Formula & Space group & System & Theory & Remark & Result & observed \\
\hline
ScRuN & P4/mmm, No. 123 & - & r2SCAN meta-GGA & - & density ρ 7.19 g/cc; energy relative to competing phases 167 meV/atom; atomization energy per atom 6.32 eV atom⁻¹ & - \\
AgHfGe$_2$O$_7$ & C2, No. 5 & - & r2SCAN meta-GGA & - & average silver spin moment with its induced spin polarisation included 1 Bohr magnetons & - \\
Ca$_3$Ga$_4$ & Immm, No. 71 & - & r2SCAN meta-GGA & - & magnetic moment 0.00 μ_B/atom & - \\
Tl2Ag2ThTe4 & C2/m & - & r2SCAN+rVV10 & - & electric field gradient (EFG) V$_{zz}$ at thallium nuclei 4.73 ×10²¹ V/m²; η of the EFG at Tl 0.62; electric field gradient (EFG) V$_{zz}$ at silver nuclei 1.08 ×10²¹ V/m²; η of the EFG at Ag 0.54; electric field gradient (EFG) V$_{zz}$ at thorium nuclei 11.3 ×10²¹ V/m²; η of the EFG at Th 0.32 & - \\
K$_3$LaPr$_2$Te$_6$ & C2/m, No. 12 & - & r2SCAN+rVV10 & - & electron effective mass along the b axis 0.46 m₀; m$_e$*[100] 0.46 m₀; m$_e$* (⊥ ab) 0.69 m₀ & - \\
CoSc$_7$Cl$_{12}$ & R-3, No. 148 & - & r2SCAN meta-GGA & - & electric field gradient (EFG) V$_{zz}$ at cobalt nuclei -2.00 ×10²¹ V/m²; η of the EFG at Co 0.00; absolute value of the nuclear quadrupole coupling constant of cobalt 20.3 MHz; highest Co NQR frequency 4.35 MHz & - \\
Ag2GaAl & Pmm2 & - & r2SCAN meta-GGA & - & unscreened plasma energy of the conduction electrons 6.84 eV; minimum unscreened ħω_p over polarizations 6.36 eV; lowest bulk plasmon energy 10.84 eV; −ε′/ε″ (633 nm) 0.88; α$_s$ (opaque sample) 25 %; T$_{vis}$ of a 10 nm film 16 % & - \\
La$_4$ZrN$_5$ & I4, No. 79 & - & r2SCAN meta-GGA & - & nitrogen 2p occupation number per atom 4.0; normalized first moment of the occupied N 2p projected density of states about E$_F$ -2.91 eV & - \\
amorphous Si54Mg26Ti20 oxide & - & - & r2SCAN meta-GGA & a learned potential made the glass & static dielectric constant 7.879 & - \\
In$_3$Al$_3$P$_2$As$_4$ & P3m1, No. 156 & (0001)-plane biaxial strain: -0.75% & SevenNet-l3i5 (machine-learned potential) & - & strain energy per atom 1.074 meV/atom; half-trace of the in-plane stress tensor (compression negative) -0.905 GPa & - \\
YPt$_4$Ge$_{12}$ & Im-3, No. 204 & - & r2SCAN meta-GGA & - & partial DOS of Y 4d states at E$_F$ per eV and Y atom 0.50; partial DOS of Pt 5d states at E$_F$ per eV and Pt atom 0.15; partial DOS of Ge 4s states at E$_F$ per eV and Ge atom 0.043; partial DOS of Ge 4p states at E$_F$ per eV and Ge atom 0.57 & - \\
ordered Ga$_{0.2}$Al$_{0.8}$Sb & Imm2, No. 44 & Sb-on-Al antisite, Wyck. 4d, x/a = 0, y/b = 0.4, z/c = 0.0 & r2SCAN+rVV10 with HSE06 band edges & - & (−/2−) defect level above the top of the valence band 1.59 eV; (−/2−) defect level below the bottom of the conduction band 0.01 eV & - \\
LiCo$_6$Ge$_6$ & P6/mmm, No. 191 & - & r2SCAN meta-GGA & - & formation energy relative to the convex hull 20 meV/atom; atomization energy per atom 4.21 eV atom⁻¹; density ρ 8.06 g/cc & density = 7.67 g/cm³ \\
RhTi2Se6 & C2/m & - & r2SCAN+rVV10 & - & rhodium 4d occupation number per atom 7.9; normalized first moment of the occupied Rh 4d projected density of states about E$_F$ -3.00 eV; titanium 3d occupation number per atom 2.7; normalized first moment of the occupied Ti 3d projected density of states about E$_F$ -2.72 eV; selenium 4p occupation number per atom 4.4; normalized first moment of the occupied Se 4p projected density of states about E$_F$ -2.97 eV & - \\
Fe$_7$Ga & I4/mmm, No. 139 & (110)-plane biaxial strain: -1.5% & DFT (PBEsol) & - & V/N 11.1 Å3/atom & - \\
LaMg11Ag & C2/m & - & r2SCAN meta-GGA & - & minimum Mg–Ag interatomic distance 2.87 angstrom; nearest-neighbour Mg–Mg distance 2.87 angstrom; minimum La–Mg interatomic distance 3.60 angstrom & - \\
CuPdSe$_4$ & C2/m, No. 12 & - & r2SCAN meta-GGA & - & partial DOS of Cu 3d states at E$_F$ per eV and Cu atom 0.21; partial DOS of Pd 4d states at E$_F$ per eV and Pd atom 0.22; partial DOS of Se 4p states at E$_F$ per eV and Se atom 0.41 & - \\
FeSbSe & P2$_1$/c, No. 14 & substitutional Br impurity at the Se site & r2SCAN with HSE06 band edges & - & PL band width W(300 K) for hole capture by the 0 state 0.20 eV & - \\
Mn$_2$CoGe & Imm2, No. 44 & dilute solid solution of tin & r2SCAN meta-GGA & it replaces Ge; with a chemical potential of -0.23 eV for the replaced atom & solution energy E$_{sol}$ (elemental solute reference) 0.39 eV & - \\
Sr$_6$Sn$_2$ON & Fm-3m, No. 225 & - & r2SCAN+rVV10 & - & plasma frequency ω$_p$ 2.50 eV; rms electron group velocity at E$_F$ 3.58 ×10⁵ m/s; ρλ 33.0 ×10⁻¹⁶ Ω m² & - \\
Sc$_3$BO$_6$ & Pnma, No. 62 & - & r2SCAN meta-GGA & - & density ρ 3.71 g/cc; energy relative to competing phases 35 meV/atom; atomization energy per atom 7.04 eV atom⁻¹ & - \\
MgTiIrAl & F-43m & +0.8% biaxial strain in the (001) plane & r2SCAN0 & - & theoretical band gap E$_g$ 2.42 eV & - \\
MgV$_2$P$_2$O$_{10}$ & C2/m, No. 12 & - & DFT (PBEsol) & - & max. atomic spin moment m$_s$ 0.673 Bohr magnetons & - \\
KNpSnCl$_6$ & P-31c, No. 163 & - & r2SCAN+rVV10 & - & formation energy -1.98 eV atom⁻¹ & - \\